Ag3PSe4 in Pmn21, orthorhombic / r2SCAN meta-GGA / total spin moment per formula unit: 0.00 μB
FeNiSe in P-3m1, trigonal / HSE06+D3(BJ) (remark: another spin order may be lower) / total spin moment: 3.98 μB/formula unit
B6Ba7HfO18 in R-3, rhombohedral / r2SCAN meta-GGA / magnetic moment: 0.00 μB per formula unit
Sr2FeN2 in C2/m / r2SCAN meta-GGA / total magnetic moment: 0.00 μB/formula unit
BiCrS2Br2 in Pmm2 / rev-vdW-DF2 (remark: another spin order may be lower) / magnetic moment: 3.0 μB/formula unit
BaSnGe in P-3m1 / r2SCAN meta-GGA / net moment: 0.00 μB/formula unit
CaGeO3 perovskite in Pnma, orthorhombic / r2SCAN meta-GGA / net moment: 0.00 μB/formula unit
CrRh5 in Cmmm, orthorhombic / r2SCAN meta-GGA / magnetic moment per formula unit: 0.94 μB
HgO4S in Pmn21, orthorhombic / r2SCAN meta-GGA / net magnetic moment: 0.00 μB/formula unit
FrLiS in P213, cubic / r2SCAN meta-GGA / net magnetic moment: 0.00 μB/formula unit
As2BaPt2Sr in P63/mmc, hexagonal / r2SCAN meta-GGA / magnetic moment per formula unit: 0.00 μB
β-OPb in Pbcm, orthorhombic / r2SCAN+rVV10 / total spin moment: 0.00 μB per formula unit
La4FeSb2Se10 in Pbcm / r2SCAN meta-GGA (remark: in its own antiferromagnetic order) / net magnetic moment: 0.00 μB/formula unit
Rb3K3CrBr8 in C2/m / r2SCAN+U+rVV10 / magnetic moment: 4.00 μB per formula unit
AlLaO4Sr in Cmcm, orthorhombic / r2SCAN meta-GGA / magnetic moment: 0.00 μB per formula unit
As2Cl2Zn in R-3m, rhombohedral / rev-vdW-DF2 / magnetic moment: 0.00 μB/formula unit
Ge53Te in F-43m, cubic / r2SCANh / net moment: 0.00 μB per formula unit
CdGeMgSe4 in Imma, orthorhombic / r2SCAN meta-GGA / net magnetic moment: 0.00 μB per formula unit
AlSb3Sr3 in Cmce, orthorhombic / r2SCAN+rVV10 / total spin moment: 0.00 μB/formula unit
Ga3Hf5 in P63/mcm, hexagonal / r2SCAN meta-GGA (remark: the magnetic order is undecided) / magnetic moment: 0.73 μB per formula unit
BaTeSe3 in Pnma / r2SCAN+rVV10 / magnetic moment per formula unit: 0.00 μB
IrMg2Sn2 in Pn-3m, cubic / DFT (PBE) / magnetic moment: 0.00 μB per formula unit
CaAgCrF6 in P-31c / r2SCAN meta-GGA / net moment per formula unit: 3.00 μB
CuGdO2 in R-3m, rhombohedral / DD-RSH-CAM (remark: other calculations of this phase find no net moment) / total spin moment: 7.0 μB/formula unit